Calculated properties

delafossite AgAlO₂ (space group R3̄m, No. 166) was studied in LDA (remark: doubtful: it includes the strain energy of another functional's geometry), where its energy of formation equals -2.2 eV per atom.
Pb4LaSb3O13 (space group R3m) was studied in r2SCAN, where its electron mass (in the ab plane) equals 0.42 m_e and its electron mass (along c) equals 0.37 m_e.